Calculated properties

| Compound | Symmetry | Case | Method | Remark | Result |
|---|---|---|---|---|---|
| orthorhombic Sr$_2$IrPdIn$_4$ | Amm2 | - | r²SCAN | - | plasma frequency 3.92 eV; rms Fermi velocity 5.89 ×10⁵ m/s; resistivity times mean free path 19.5 ×10⁻¹⁶ Ω m²; lowest plasma frequency 3.27 eV; highest plasma frequency 4.35 eV; resistivity times mean free path along best axis 15.9 ×10⁻¹⁶ Ω m² |
| B3 beryllium selenide | - | - | r²SCAN | - | volume 17 Å³/atom |
| tetragonal Ga$_7$Sn | I4/mmm | - | r²SCAN | - | permittivity at 633 nm (ε1) -59; permittivity at 633 nm (ε2) 23 |
| monoclinic Zn$_3$Sn$_3$SbP$_5$ | Cm | - | PBEsol | doubtful: it relaxed to a cell whose proportions differ from the given one's by over 8% | formation energy -0.1 eV/atom |
| tetragonal Sc$_2$MnNi$_9$ | P4/mmm | - | r²SCAN | - | bulk modulus 167 GPa |
| tetragonal ScZrCu$_4$Al$_2$ | P4/mmm | - | r²SCAN | - | resistivity times mean free path along worst axis 17.4 ×10⁻¹⁶ Ω m² |
| orthorhombic CsIn$_3$O$_5$ | Pnma | - | r²SCAN | - | mean phonon frequency (Cs) 77 cm-1; mean phonon frequency (In) 167 cm-1; mean phonon frequency (O) 394 cm-1 |
| monoclinic La$_2$WO$_6$ | P2$_1$/c | neutral missing O atom (site 1 of 3), pure-element reservoirs, 36-atom supercell | PBEsol | - | formation energy 5.7 eV |
| monoclinic BaNiZn$_{11}$ | C2/m | - | r²SCAN | - | interband ε2 (0.5 eV) 118; interband ε2 (0.75 eV) 64; interband ε2 (1 eV) 48; interband ε2 (1.25 eV) 38; interband ε2 (1.5 eV) 30; interband ε2 (2 eV) 29 |
| tetragonal Cr$_5$MnSi$_2$ | P$\bar{4}$m2 | - | r²SCAN | - | site moments (Mn) 2.00 μB |
| BaCaAs2 | P-62m | - | LDA | doubtful: it includes the strain energy of another functional's geometry | energy of mixing from CaAs and BaAs in the P-62m structure 35.51 meV/atom |
| tetragonal Au$_5$InBi | P4/mmm | - | r²SCAN | - | bulk modulus 102 GPa |
| TiN(100)/1L-GeSe contact | - | - | r2SCAN+rVV10 with HSE06 band edges | this method failed a lab check: a barrier's change between two contacts, against spectra | electron barrier 0.190 eV; hole barrier 1.68 eV |
| tetragonal AgAlSiTe$_4$(101) surface | I$\bar{4}$ | - | r2SCAN+rVV10 | - | surface energy 0.5 J/m2 |
| monoclinic Cd(NH$_3$)$_2$Br$_2$ | C2/m | - | r2SCAN+rVV10 shifted to the HSE06 gap | - | refractive index at 589 nm (at 12° from a) 1.75; refractive index at 589 nm (along b) 1.81; refractive index at 589 nm (at 12° from c) 1.83 |
| monoclinic Al$_2$InGaSe$_2$S$_2$ | Cm | - | SCAN+rVV10 | - | formation energy -0.8 eV/atom |